Calculated properties

lanthanum manganese silicide LaMnSi (space group P4/nmm) by DFT (LDA) (remark: doubtful: it includes the strain energy of another functional's geometry) -> E_f -0.42 eV per atom